Computed values

When ZrLu3As4 (Cmmm) is calculated with rev-vdW-DF2, the volume of the unit cell (16 atoms) is 351.0 Å³.
We ran r2SCAN meta-GGA on In2GaAlSe4S2 (P1) and found that its conventional cell volume is 222.0 Å³ and its number of atoms in the cell is 10.
When AlN is calculated with GGA-PBEsol, the cell volume is 41.82 Å³, the number of atoms in the cell is 4 and the volume per atom is 10.45 Å³.
We ran PET-OMat-S (machine-learned potential) on NiPt2Fe (Pmm2) and found that its volume of the conventional unit cell (Z = 1) is 55.17 Å³.
When Ta8TiZr7C16 (P-1) is calculated with r2SCAN meta-GGA, the unit cell volume (32 atoms) is 378.9 Å³.
When KClF4 (I4/mcm) is calculated with r2SCAN+rVV10, the conventional cell volume (24 atoms) is 387.4 Å³ and the volume per atom is 16.14 Å³.
We ran rVV10 on CaBi2O4 (C2/m) and found that its conventional cell volume (Z = 4) is 485.6 Å³.
When Ni3PdCo (Cm) is calculated with PET-OMat-S (machine-learned potential), the unit cell volume is 117.8 Å³ and the number of atoms in the cell is 10.
We ran r2SCAN meta-GGA on Cu2PdTi2 (P4/nmm) and found that its unit cell volume is 141.8 Å³, its number of atoms in the cell is 10 and its volume per atom is 14.18 Å³.
We ran GGA-PBE on Ni2CoFeB4 (Pm) and found that its volume of the unit cell is 63.38 Å³ and its number of atoms in the cell is 8.
We ran PET-MAD-S 1.6 (machine-learned potential) on AgLaCaSSe2 (Cmcm) and found that its unit cell volume (24 atoms) is 606.9 Å³ and its volume per atom is 25.29 Å³.
We ran r2SCAN meta-GGA on PtIrZr6 (I4/mmm) and found that its unit-cell volume is 328.0 Å³ and its number of formula units Z is 2.
We ran SCC-DFTB (tight binding) on Ag and found that its unit cell volume is 77.06 Å³ and its number of atoms in the cell is 4.
We ran GGA-PBEsol on BaGe7P10 (P1) and found that its cell volume (18 atoms) is 386.9 Å³ and its volume per atom is 21.49 Å³.
We ran MACE-MPA-0 (machine-learned potential) on HfZr2NbO8 (I4/mmm) and found that its volume of the unit cell is 265.7 Å³ and its number of formula units Z is 2.
When LiRbI2 (Cmcm) is calculated with r2SCAN meta-GGA, the conventional cell volume (16 atoms) is 642.5 Å³.